First-principles data

Ir3Rh2Mo3 (Immm)
functional: DFT-r2SCAN
electric field gradient Vzz at Rh: 0.59 ×10²¹ V/m²

Na3CoAsO7C (P21)
functional: r2SCAN+U
electric field gradient Vzz at As: -1.13 ×10²¹ V/m²
asymmetry parameter of the electric field gradient at As: 0.45
size of the As NMR quadrupolar coupling CQ: 8.48 MHz
frequency of the uppermost As NQR line: 4.38 MHz